First-principles data

Sr4Cd2BiSb3 (Cm) | MACE-MPA-0 (machine-learned potential) | volume of the unit cell 683.1 Å³ | number of atoms in the cell 20 | volume per atom 34.16 Å³
Ga4SnS7 (Pc) | r²SCAN+rVV10 | unit-cell volume 549.1 Å³ | number of atoms in the cell 24
FeNi3B2 (#42) | DFT-PBE | volume of the unit cell 212.8 Å³ | number of atoms in the cell 24
Co3Cu (#194) | DFT-r2SCAN | unit-cell volume 87.68 Å³ | number of atoms in the cell 8
NaLa2TaO6 (P21/c) | DFT-r2SCAN | volume of the unit cell (Z = 2) 276.8 Å³ | volume per atom 13.84 Å³
CoNiAu2Sn8 (#65) | DFT-r2SCAN | volume of the conventional unit cell (24 atoms) 538.2 Å³ | volume per atom 22.42 Å³
Mg5Pd6Sn (#65) | DFT-r2SCAN | unit cell volume 385.4 Å³ | number of atoms in the cell 24
hexagonal MgB2 | AM05 | unit cell volume 28.89 Å³ | number of atoms in the cell 3
Ta4Ni2C (#227) | DFT-r2SCAN | unit cell volume 1567 Å³ | number of formula units Z 16 | volume per atom 13.99 Å³
ScSeCl (#59) | PET-MAD-S 1.6+D3(BJ) (machine-learned potential) | unit cell volume 148.4 Å³ | number of formula units Z 2 | volume per atom 24.74 Å³
Sr2PbO4 (#55) | MACE-MPA-0 (machine-learned potential) | unit cell volume 225.7 Å³ | number of formula units Z 2
MgSnPbBr6 (P312) | CHGNet 0.3.0 (machine-learned potential) | cell volume 291.9 Å³ | number of atoms in the cell 9
ε-Bi2O3 (Pccn) | r²SCAN+rVV10 | volume of the unit cell 346.2 Å³ | number of atoms in the cell 20 | volume per atom 17.31 Å³
H8AsPF2 (#8) | SevenNet-l3i5+D3(BJ) (machine-learned potential) | unit cell volume 986.1 Å³ | number of formula units Z 4 | volume per atom 20.54 Å³
Mg5HgO6 (#12) | DFT-HSE06 | volume of the unit cell (Z = 2) 245.4 Å³ | volume per atom 10.23 Å³
Hf4ZnGaC2 (#187) | DFT-r2SCAN | volume of the conventional unit cell (8 atoms) 130.2 Å³